First-principles data

According to r2SCAN+U, GaMnBaF$_7$ in C2/c, No. 15 has an energy of formation of -3.37 eV/atom.
According to r2SCAN+rVV10, CaSnSb in Cmcm has an energy of formation of -0.62 eV/atom.